First-principles data

compound & symmetry & system & method & result \\
\hline
CrW$_2$Te$_2$Se$_4$ & Pc & T = 300 K & r²SCAN+rVV10 & median speed (heat carriers along the worst direction) 1.1 km/s; median lifetime (heat carriers along the worst direction) 100 ps \\
Ba$_2$LaMnSe$_5$ & Cmc2$_1$ & T = 300 K & r²SCAN+rVV10 & median speed (heat carriers along the worst direction) 1.1 km/s; median lifetime (heat carriers along the worst direction) 13 ps \\
MnNb$_2$S$_6$ & C2/m & T = 300 K & r²SCAN+rVV10 & median speed (heat carriers along the best direction) 2.8 km/s; median lifetime (heat carriers along the best direction) 16 ps \\
GeSiSe$_3$ & P$\bar{3}$1m & T = 300 K & r²SCAN+rVV10 & median speed (heat carriers along the best direction) 1.9 km/s; median lifetime (heat carriers along the best direction) 12 ps \\
W$_2$O$_3$(PO$_4$)$_2$ & Pnma & T = 300 K & r2SCAN & median speed (heat carriers along the worst direction) 1.8 km/s; median lifetime (heat carriers along the worst direction) 30 ps \\
Rb2CuTaSe4 & Fddd & at 300 K & r²SCAN+rVV10 & median speed (heat carriers along the worst direction) 0.90 km/s; median lifetime (heat carriers along the worst direction) 19 ps \\
manganese phosphorus triselenide (MnPSe$_3$) & C2/m & T = 600 K & r²SCAN+rVV10 & median speed (heat carriers along the worst direction) 1.6 km/s; median lifetime (heat carriers along the worst direction) 25 ps \\
Ba2Ag(BO3)2 & C2/m & at 600 K & r2SCAN & median speed (heat carriers along the worst direction) 1.4 km/s; median lifetime (heat carriers along the worst direction) 3.3 ps \\
CuVO$_4$ & Imma & T = 300 K & r²SCAN+rVV10 & median speed (heat carriers along the best direction) 3.9 km/s; median lifetime (heat carriers along the best direction) 3.1 ps \\
Ba$_2$MnO$_4$ & I4/mmm & T = 600 K & r²SCAN+U & median speed (heat carriers along the worst direction) 2.2 km/s; median lifetime (heat carriers along the worst direction) 4.5 ps \\
Rb$_2$Th$_2$S$_5$ & Cmce & T = 300 K & r²SCAN+rVV10 & median speed (heat carriers along the best direction) 1.9 km/s; median lifetime (heat carriers along the best direction) 12 ps \\
bismoclite (bismuth oxychloride) & - & T = 600 K & r²SCAN+rVV10 & median speed (heat carriers along the best direction) 1.8 km/s; median lifetime (heat carriers along the best direction) 3.0 ps \\
Cu$_3$Nb$_2$O$_8$ & P$\bar{1}$ & T = 300 K & r2SCAN & median speed (heat carriers along the worst direction) 1.7 km/s; median lifetime (heat carriers along the worst direction) 13 ps \\
InP2S6 & R3 & at 300 K & r²SCAN+rVV10 & median speed (heat carriers along the worst direction) 1.6 km/s; median lifetime (heat carriers along the worst direction) 24 ps \\
CdAs2O6 & P-31m & at 300 K & r2SCAN & median speed (heat carriers along the worst direction) 2.2 km/s; median lifetime (heat carriers along the worst direction) 12 ps \\
K2Cu3US5 & Cmcm & at 300 K & r2SCAN & median speed (heat carriers along the best direction) 1.5 km/s; median lifetime (heat carriers along the best direction) 8.1 ps \\